{"formula": "trigonal RbBaUI₆", "sg": "No. 163", "xc": "r²SCAN+U", "volume per atom [Å³/atom]": 54.2}